Crystal  Theory  Unit cell volume [Å³]  Number of formula units Z
cotunnite (plumbous chloride)  PET-MAD (a learned potential that was trained on r2SCAN), at its own relaxed structure and not DFT's  322.2  4